DFT results

O$_{13}$Sc$_2$Te$_5$ [P$\bar{1}$] was studied in G0W0 with the Bethe-Salpeter equation (from r²SCAN) (remark: estimated for the indirect exciton, with the direct one at 4.27 eV), where its theoretical optical band gap (G0W0-BSE) equals 4.06 eV.
Within G0W0 with the Bethe-Salpeter equation (from r²SCAN), C4H2O2N4Se9 [C2] (remark: estimated for the indirect exciton, with the direct one at 2.71 eV) is found to have a theoretical optical band gap (G0W0-BSE) of 2.44 eV.
beta-La2WO6 [P212121] was studied in G0W0 with the Bethe-Salpeter equation (from r²SCAN), where its theoretical optical band gap (G0W0-BSE) equals 4.18 eV, its lowest direct exciton energy (G0W0+BSE) equals 4.22 eV and its theoretical binding energy of the exciton associated with the optical gap equals 0.99 eV.